First-principles data

Formula & Symmetry & System & Theory & Complex binding energy for Sr_Hf′′ + Ti_Hf× -> (Sr_Hf-Ti_Hf)′′ (positive means attraction) [eV] & Complex binding energy for Sr_Hf′′ + Ti_Hf′ -> (Sr_Hf-Ti_Hf)′′′ (positive means attraction) [eV] \\
\hline
monoclinic HfO2 & P21/c & Sr on Hf's site next to Ti on Hf's site & HSE & 0.49 & -0.20 \\